| formula | symmetry | functional | degree of cancellation of the positive part of the thermal expansion by negative-γ phonon modes at 300 K with the HSE06 hybrid functional [%] |
|---|---|---|---|
| tetragonal In2AsP | P-4m2, no. 115 | first-order quasi-harmonic phonons in HSE06 (with r2SCAN's k-mesh correction) | 20 |